First-principles data

MACE-MPA-0 (machine-learned potential) run on cubic Ti-Ga compound Ti3Ga (Pm-3n, #223) finished: unit cell volume (8 atoms) = 128.9 Å³
DFT-HSE06 run on orthorhombic potassium zinc telluride (K2ZnTe2) (Ibam, #72) finished: unit cell volume = 724.8 Å³, number of formula units Z = 4
SCAN+rVV10 run on hexagonal Y-Zn compound YZn2 (P-62m, #189) finished: conventional cell volume = 172.8 Å³, number of atoms in the cell = 9
MACE-MPA-0+D3(BJ) (machine-learned potential) run on hexagonal Na3Bi (P63/mmc) finished: conventional cell volume = 237.2 Å³, number of formula units Z = 2, volume per atom = 29.65 Å³
PET-OMAD-S (machine-learned potential) run on cubic Y-Pd-Ga compound YPd2Ga (Fm-3m, #225) finished: volume of the unit cell = 277.2 Å³, number of formula units Z = 4, volume per atom = 17.32 Å³
DFT-PBEsol run on hexagonal vanadium gold copper carbide (V4AuCuC2) (P-6m2, #187) finished: conventional cell volume = 93.01 Å³, number of atoms in the cell = 8, volume per atom = 11.63 Å³
DFT-PBE run on tetragonal HfZrSi2O8 (I-4, #82) finished: volume of the conventional unit cell = 240.7 Å³, number of formula units Z = 2, volume per atom = 10.03 Å³
DFT-r2SCAN run on orthorhombic rubidium lithium molybdenum oxide (RbLiMo3O10) (Pnma, #62) finished: unit-cell volume = 893.4 Å³, number of atoms in the cell = 60
r2SCAN+rVV10 run on monoclinic C2H6O2N4 (P21/c, #14) finished: volume of the conventional unit cell = 218.1 Å³, number of formula units Z = 2, volume per atom = 7.790 Å³
PET-OMAD-S (machine-learned potential) run on rutile zinc fluoride (P42/mnm, #136) finished: unit-cell volume (Z = 2) = 69.76 Å³
optB86b-vdW run on delta3-molybdenum mononitride finished: unit-cell volume (16 atoms) = 160.4 Å³
DFT-r2SCAN run on tetragonal iron tin silicide (Fe3SnSi) (P4/nmm, #129) finished: cell volume (80 atoms) = 1133 Å³
DFT-PBEsol run on monoclinic Sr-Ca compound Sr5Ca2 (C2/c, #15) finished: unit cell volume = 1369 Å³, number of formula units Z = 4, volume per atom = 48.91 Å³
r2SCAN+rVV10 run on NaMgF3 (Pnma) finished: cell volume (20 atoms) = 219.5 Å³
MACE-MPA-0 (machine-learned potential) run on orthorhombic bismuth niobate (Cmmm, #65) finished: unit cell volume (Z = 2) = 176.5 Å³
DFT-r2SCAN run on orthorhombic TaNb2AsSb2 (Imm2, #44) finished: unit cell volume = 481.7 Å³, number of formula units Z = 4
EAM (force field) run on tetragonal Ta-Pt-Ni compound TaPt2Ni (I4/mmm, #139) (remark: doubtful: it relaxed to a cell whose proportions differ from the given one's by over 8%) finished: unit cell volume (8 atoms) = 115.5 Å³, volume per atom = 14.44 Å³
DFT-PBE run on defect chalcopyrite mercury thiogallate finished: unit-cell volume = 331.8 Å³, number of atoms in the cell = 14, volume per atom = 23.70 Å³
DFT-r2SCAN run on tetragonal In2GaP2As (I-4m2, #119) finished: unit cell volume = 296.0 Å³, number of atoms in the cell = 12
SCAN run on rhombohedral strontium calcium sulfide (SrCaS2) (R-3m, #166) finished: volume of the conventional unit cell (hexagonal axes) = 303.0 Å³, number of formula units Z = 3, volume per atom = 25.25 Å³
DFT-PBEsol run on Pb3S2Se (P-3m1) finished: cell volume (Z = 1) = 159.4 Å³, volume per atom = 26.57 Å³
PET-OMat-S (machine-learned potential) run on InGaN2 (P-4m2) finished: unit cell volume (4 atoms) = 55.25 Å³, volume per atom = 13.81 Å³
MACE-MPA-0 (machine-learned potential) run on orthorhombic lanthanum scandate (Pmm2, #25) finished: unit cell volume = 76.08 Å³, number of atoms in the cell = 5
DFT-r2SCAN run on tetragonal cesium lithium zinc selenide (CsLiZnSe2) (I-4m2, #119) finished: conventional cell volume (10 atoms) = 259.9 Å³